Computed values

| formula | space group | system | method | median speed (heat carriers along the worst direction) [km/s] | median lifetime (heat carriers along the worst direction) [ps] |
|---|---|---|---|---|---|
| BaBe2N2 | I4/mcm | at 300 K | r2SCAN | 2.5 | 9.5 |